Calculated properties

[PBEsol] Sn4YTe2 in P-3m1: cell volume V = 496.9 Å³, number of atoms in the cell = 14
[r2SCAN] Al2Ga2Er in I4/mmm: cell volume V (Z = 2) = 185.0 Å³
[r2SCAN] NiSmSi2 in Cmcm: volume of the unit cell (Z = 4) = 267.4 Å³
[r2SCAN] Hf4BaN6 in C2/m: unit cell volume = 332.2 Å³, number of atoms in the cell = 22
[RPBE] zincblende AlP: volume of the unit cell (8 atoms) = 169.9 Å³
[EAM (force field)] Ag3Ni2 in R-3m: volume of the unit cell (hexagonal axes) = 226.4 Å³, number of atoms in the cell = 15
[r2SCAN] Ba4Cu2S3 in P-3m1: unit cell volume (Z = 1) = 273.4 Å³
[LDA] Ir4Ru in R-3m: volume of the conventional unit cell (hexagonal axes, Z = 3) = 207.2 Å³
[GFN1-xTB (tight binding)] Al2PAs in P3m1: conventional cell volume = 257.8 Å³, number of formula units Z = 3
[revTPSS] Al2SbAs in P-4m2: unit-cell volume = 104.4 Å³, number of formula units Z = 1
[HSE06] Sc7YSr4O16 in Pm (remark: doubtful: the cell isn't fully relaxed): cell volume V (28 atoms) = 355.4 Å³, volume per atom = 12.69 Å³
[r2SCAN] W5Si6 in I4/mmm: cell volume V = 305.1 Å³, number of atoms in the cell = 22